Calculated properties

## I$\bar{4}$2d ZnGeP$_{2}$(110) with a R$\bar{3}$m KLaS$_{2}$(10$\bar{1}$1) overlayer
r²SCAN+rVV10 with HSE06 band edges results
valence band offset (KLaS$_{2}$ relative to ZnGeP$_{2}$): -1.57 eV
conduction band offset (KLaS$_{2}$ relative to ZnGeP$_{2}$): 0.01 eV

## Rh$_{2}$FeSi in P4/mmm
DFT (r2SCAN) results
imaginary part of the interband dielectric function at 0.5 eV: 13
imaginary part of the interband dielectric function at 0.75 eV: 13
imaginary part of the interband dielectric function at 1 eV: 17
imaginary part of the interband dielectric function at 1.25 eV: 22
imaginary part of the interband dielectric function at 1.5 eV: 24
imaginary part of the interband dielectric function at 2 eV: 18